formula  symmetry  functional  result  measured
AuTe2Y  Cm, no. 8  r²SCAN+rVV10  shear modulus 19 GPa; Young's modulus 49 GPa  -
EuZn11  I41/amd, no. 141  r2SCAN meta-GGA  shear modulus 60.2 GPa; Young's modulus 146 GPa; Poisson ratio 0.22; density 7.73 g/cm³; hydrostatic bulk modulus 86.1 GPa; universal anisotropy index 0.03  -
CoIn  P6/mmm  r2SCAN meta-GGA  shear modulus 47.0 GPa; Young's modulus 122 GPa; Poisson ratio 0.30; density 8.13 g/cm³; hydrostatic bulk modulus 101 GPa; universal anisotropy index 0.58  -
pilsenite (Bi4Te3)  -  r²SCAN+rVV10  shear modulus 22.0 GPa; Young's modulus 54.9 GPa; Poisson ratio 0.25; density 8.35 g/cm³; hydrostatic bulk modulus 35.1 GPa; universal anisotropy index 2.5  density 8.45 g/cm³ (pilsenite)
Ti2ON2  P1  r2SCAN meta-GGA  shear modulus 115 GPa; Young's modulus 295 GPa; Poisson ratio 0.29; density 4.43 g/cm³; hydrostatic bulk modulus 231 GPa; universal anisotropy index 0.01  -
GaGe2V5  I4/mcm, no. 140  r2SCAN meta-GGA  shear modulus 102 GPa; Young's modulus 246 GPa; Poisson ratio 0.21; density 7.00 g/cm³; hydrostatic bulk modulus 140 GPa; universal anisotropy index 0.11  -
BaGe3Zn  I4mm, no. 107  r2SCAN meta-GGA  shear modulus 28.2 GPa; Young's modulus 72.7 GPa; Poisson ratio 0.29; density 6.19 g/cm³; hydrostatic bulk modulus 57.7 GPa; universal anisotropy index 1.3  -
Cu2Pd8Ti  C2/m, no. 12  r2SCAN meta-GGA  shear modulus 58.4 GPa; Young's modulus 158 GPa; Poisson ratio 0.35; density 10.8 g/cm³; hydrostatic bulk modulus 182 GPa; universal anisotropy index 1.6  -
B2Ce4N5  C2/m, no. 12  r2SCAN meta-GGA  shear modulus 90.9 GPa; Young's modulus 224 GPa; Poisson ratio 0.23; density 7.18 g/cm³; hydrostatic bulk modulus 138 GPa; universal anisotropy index 0.16  B2Ce4N5 (monoclinic): density 7.03 g/cm³ (calculated from X-ray cell)
I2Sn2Te  R-3m, no. 166  r²SCAN+rVV10  shear modulus 11 GPa; Young's modulus 29 GPa  -
Pd2Sb4Sr3  C2/m, no. 12  r²SCAN+rVV10  shear modulus 27.2 GPa; Young's modulus 70.1 GPa; Poisson ratio 0.29; density 6.26 g/cm³; hydrostatic bulk modulus 49.4 GPa; universal anisotropy index 0.67  -
BaGa(BO3)F2  P63/m  r2SCAN meta-GGA  shear modulus 43 GPa; Young's modulus 109 GPa  -